DFT results

r²SCAN+U+rVV10 predicts that KHgMnCl<sub>5</sub> (C2/c) has a m<sub>e</sub>* at 16° from c of 0.55 m_e, a m<sub>e</sub>*[010] of 0.86 m_e and a m<sub>e</sub>* at 16° from the (100) plane normal of 0.93 m_e.
r²SCAN+rVV10 gives Ba<sub>3</sub>ThSe<sub>5</sub>S<sub>2</sub> (Imm2) an effective electron mass in the a direction of 0.45 m_e, a c-axis electron effective mass of 0.87 m_e and a m<sub>e</sub>*[010] of 1.7 m_e.